First-principles data

formula & symmetry & theory & result \\
\hline
Be2Cu & Fd-3m & SCAN & unit cell volume (24 atoms) 211.3 Å³; volume per atom 8.806 Å³ \\
Sr2TlInBr5Cl & P1 & r²SCAN & cell volume V 382.3 Å³; number of atoms in the cell 10; volume per atom 38.23 Å³ \\
In2O2Te & I4/mmm & MACE-MPA-0 (machine-learned potential) & volume of the conventional unit cell 179.8 Å³; number of atoms in the cell 10 \\
Hf2Ir3Pt3B2 & P4mm & MACE-MPA-0 (machine-learned potential) & unit cell volume 154.0 Å³; number of atoms in the cell 10; volume per atom 15.40 Å³ \\